MACE-MPA-0 (machine-learned potential) predicts that Sn11Si (space group C2, No. 5) has a unit cell volume of 731.1 Å³ and a number of atoms in the cell of 24.
GGA-PBEsol gives PbSiGe2 (space group P-4m2, No. 115) a unit cell volume of 103.3 Å³ and a number of formula units Z of 1.
GGA-PBE predicts that Sn4PbSeTe4 (space group I4mm, No. 107) has a unit cell volume of 655.8 Å³ and a number of atoms in the cell of 20.
r²SCAN+U predicts that iron fluorosulfate (Fe(SO4)F) (space group P-1, No. 2) has a unit cell volume (14 atoms) of 170.4 Å³.
r2SCAN meta-GGA predicts that RbGeBrF3 (space group Cm) has a unit cell volume (Z = 4) of 522.0 Å³.
GGA-PBEsol predicts that SnWTeSe3 (space group C2/m, No. 12) has a unit cell volume of 652.7 Å³, a number of formula units Z of 4 and a volume per atom of 27.20 Å³.
GGA-PBE gives Mg2ZrTiO6 (space group Fm-3m) a unit cell volume of 501.4 Å³ and a number of atoms in the cell of 40.
HSE06 hybrid DFT gives potassium metathiosilicate (K2SiS3) (space group P-1, No. 2) a unit cell volume (12 atoms) of 336.0 Å³ and a volume per atom of 28.00 Å³.
r2SCAN meta-GGA predicts that Ir4Mn2LaSi2 (space group I4/mmm, No. 139) has a unit cell volume of 288.9 Å³ and a number of formula units Z of 2.
r2SCAN meta-GGA gives rock-salt lanthanum monosulfide (space group Fm-3m, No. 225) a unit cell volume of 203.6 Å³, a number of formula units Z of 4 and a volume per atom of 25.45 Å³.
r2SCAN meta-GGA predicts that hexagonal FeGe (space group P6/mmm) has a unit cell volume of 88.26 Å³ and a number of formula units Z of 3.
r2SCAN meta-GGA predicts that SnGa2Se3 (space group P3m1, No. 156) has a unit cell volume of 171.5 Å³ and a number of atoms in the cell of 6.
rMS-RPBEl predicts that SnGeSi4 (space group P3m1, No. 156) has a unit cell volume of 276.3 Å³ and a number of formula units Z of 2.
PBE+U predicts that FeZnAgF6 (space group P321, No. 150) has a unit cell volume of 367.2 Å³ and a number of atoms in the cell of 27.
GFN1-xTB (tight binding) gives AlB3N4 (space group Imm2, No. 44) (remark: doubtful: it relaxed to a cell whose proportions differ from the given one's by over 8%) a unit cell volume of 184.6 Å³ and a number of formula units Z of 2.
GGA-PBE predicts that GaCo2Hf2 (space group P4/mbm, No. 127) has a unit cell volume of 156.9 Å³, a number of formula units Z of 2 and a volume per atom of 15.69 Å³.
GGA-PBEsol predicts that MnNi4Ge6 (space group I-42m) has a unit cell volume of 322.7 Å³ and a number of atoms in the cell of 22.
r2SCAN meta-GGA gives YSbSe (space group I4/mmm, No. 139) a unit cell volume (12 atoms) of 305.8 Å³.
vdW-DF3-opt1 gives layered hexagonal MoMgN2 a unit cell volume (8 atoms) of 76.96 Å³.
r²SCAN+D3(BJ)-ATM gives BaHSBr (space group P6_3mc, No. 186) a unit cell volume (8 atoms) of 234.4 Å³.
GGA-PBEsol gives BiScLi2 (space group Fm-3m, No. 225) a unit cell volume of 308.6 Å³ and a number of atoms in the cell of 16.
DFT-LDA predicts that hcp Pd (space group P63/mmc) has a unit cell volume (2 atoms) of 28.43 Å³.
r2SCAN meta-GGA predicts that ThCuKTe3 (space group Cmcm, No. 63) has a unit cell volume of 809.5 Å³ and a number of atoms in the cell of 24.
r²SCAN+rVV10 predicts that Al2Te2S (space group C222_1, No. 20) has a unit cell volume (20 atoms) of 571.4 Å³.